Calculations on Sr2CaMgCd2Sb2As2 [Cm, #8] with DFT-PBEsol yield an energy of formation of -0.78 eV/atom.
Calculations on Ca2Ag2Au15 [R-3m] with DFT (r2SCAN) yield a states at the Fermi level of 0.24 per eV per atom.
With DFT (r2SCAN), we obtain for wurtzite-derived MgGeN2 a band edge's slope at 300 K (valence edge at a fixed lattice) of 0.23 meV/K, a band edge's zero point shift (valence edge at a fixed lattice) of 158 meV and a band edge's shift at 300 K (valence edge at a fixed lattice) of 193 meV.
Calculations on TiO2(B) [C2/m, #12] (applied [001]–[010] shear of +2.25%) with DFT (r2SCAN) yield a lowest optical phonon at the zone centre (negative if imaginary) of 126.4 cm⁻¹, a mean electronic relative permittivity of 5.535 and a long-wavelength refractive index (mean over directions) of 2.353. Experimentally, unstrained TiO2 (anatase, I41/amd) has a refractive index of 2.55 (visible). Experimentally, unstrained TiO2 (rutile, P42/mnm) has an electronic permittivity of 7.37 (weighted mean over directions).
With DFT (r2SCAN), we obtain for LiAcNp2N4 [Cmcm] a plasma frequency of 0.76 eV, a rms Fermi velocity of 1.75 ×10⁵ m/s, a resistivity times mean free path of 171 ×10⁻¹⁶ Ω m², a lowest plasma frequency of 0.31 eV, a highest plasma frequency of 1.14 eV and a resistivity times mean free path along best axis of 79.4 ×10⁻¹⁶ Ω m².
Calculations on CsMnSe2 [C2/c, #15] with DFT (r2SCAN) (remark: With all its spins parallel, the crystal lies 87 meV per spin above this order in r2SCAN+rVV10, which is far less than in the model. So its spins don't follow the model, and none of these values can be relied on) yield a mean field temperature of 759 K, a Curie Weiss temperature of -881 K, a magnon bandwidth of 96 meV and a fastest magnon speed of 45 km/s.
With hybrid DFT (HSE06), we obtain for Sr3La2PuN6 [C2/m, #12] a calculated least direct gap of 1.56 eV.
Calculations on O on N's site in Hf2N2Se [P63/mmc] with r2SCAN with HSE06 band edges (remark: further charges may be stable) yield a transition level above valence band (+1/0) of 1.46 eV and a transition level below conduction band (+1/0) of 0.01 eV.
Calculations on the V3Mn2C4(01-14) surface [P-3m1, #164] with DFT (r2SCAN) yield a surface energy of 1.61 J/m2.
Calculations on C2/c Li3TaO4(20-1) deposited on P-421m BaTe3(100) with r2SCAN+rVV10 yield a work of separation of 0.66 J/m², a shortest distance across of 2.58 Å and an interface dipole of -0.02 eV.
With r2SCAN+rVV10 shifted to the HSE06 gap, we obtain for tetragonal TlInSe2 a calculated onset above band gap of 1.16 eV, an onset of direct absorption at 10 per μm of 2.68 eV, a direct absorption at 589 nm of 0.42 per μm and an efficiency of an ideal solar cell 0.5 μm thick by direct absorption of 9.2 %.
With DFT (r2SCAN), we obtain for CsPO2N2H4 [P43212, #96] a shear modulus of 12.2 GPa, a Young's modulus of 31.1 GPa, a Poisson ratio of 0.27, a density of 3.12 g/cm³, a hydrostatic bulk modulus of 22.5 GPa and a universal anisotropy index of 0.42.